Simulation summary

According to GGA-PBEsol, hexagonal Fe$_3$Ge has a conventional cell volume of 91.84 Å³ and a number of formula units Z of 2. According to HSE06+D3(BJ), Hf$_2$ZrTiS$_4$Se$_4$ in C2/m has a volume of the unit cell of 522.0 Å³ and a number of formula units Z of 2. At the PBEsol+D3(BJ) level, AlB$_2$N$_3$ in I-4m2 shows a unit cell volume (Z = 2) of 86.57 Å³. At the MACE-MPA-0 (machine-learned potential) level, Ca$_2$PtGaO$_6$ in R-3 shows a cell volume V (hexagonal axes) of 353.1 Å³, a number of formula units Z of 3 and a volume per atom of 11.77 Å³. According to SevenNet-0+D3(BJ) (machine-learned potential), Sr$_5$CaGeO$_8$ in Immm has a cell volume V (30 atoms) of 487.5 Å³. According to LAK, AgCoO$_2$ in R-3m has a unit cell volume (hexagonal axes) of 130.8 Å³, a number of formula units Z of 3 and a volume per atom of 10.90 Å³. At the GGA-PBEsol level, Fe3CoPd4 in P4/mmm shows a cell volume V of 104.4 Å³ and a number of formula units Z of 1. According to r²SCAN, NpMo$_6$S$_8$ in R-3 has a unit cell volume (hexagonal axes) of 828.5 Å³ and a number of atoms in the cell of 45. According to r²SCAN, Zr2Ti2MoCu in P4/nmm has a unit cell volume (12 atoms) of 214.0 Å³. At the r²SCAN level, Rh2FeSb in I4/mmm shows a cell volume V (Z = 2) of 118.9 Å³ and a volume per atom of 14.87 Å³. According to Hartree-Fock+SOC, Ca$_2$AlSbO$_6$ in C2/m has a volume of the unit cell (20 atoms) of 219.7 Å³. According to RPBE, Al4PSbAs2 in Pm has a unit cell volume of 199.1 Å³ and a number of formula units Z of 1. At the r²SCAN level, La$_2$MgO$_4$ in Cmce shows a unit cell volume of 384.7 Å³ and a number of formula units Z of 4. At the r²SCAN level, BaAg2In5 in Immm shows a unit-cell volume (16 atoms) of 415.5 Å³ and a volume per atom of 25.97 Å³. At the r²SCAN level, CoPTe in Pca21 shows a conventional cell volume (Z = 4) of 199.8 Å³ and a volume per atom of 16.65 Å³. According to r2SCAN+rVV10, OsIr$_7$ in Fm-3m has a cell volume (32 atoms) of 449.7 Å³. At the r2SCAN+rVV10 level, Cs$_2$ErInBr$_6$ in P2$_1$/c shows a conventional cell volume (20 atoms) of 772.4 Å³. According to r²SCAN, Ir$_2$RuSi in I4/mcm has a unit cell volume (Z = 4) of 217.6 Å³. According to PET-OMat-S (machine-learned potential), Cu3Au-type ScIr$_3$ has a unit-cell volume (Z = 1) of 61.43 Å³ and a volume per atom of 15.36 Å³. According to GGA-PBEsol, KTl$_2$InBr$_4$ in P2/m has a cell volume V (Z = 1) of 280.0 Å³. At the GGA-PBEsol level, Al$_4$PSb$_3$ in Pmm2 shows a conventional cell volume of 214.6 Å³ and a number of formula units Z of 1. According to SCAN0, CsHS in I4/m has a cell volume V (24 atoms) of 620.0 Å³ and a volume per atom of 25.83 Å³. At the r2SCAN+rVV10 level, Mg$_2$SnTe$_4$ in I-4 shows a volume of the unit cell of 485.0 Å³ and a number of atoms in the cell of 14. According to r2SCAN+rVV10, SrGeSe$_2$ in P2$_1$/c has a volume of the unit cell (16 atoms) of 438.9 Å³.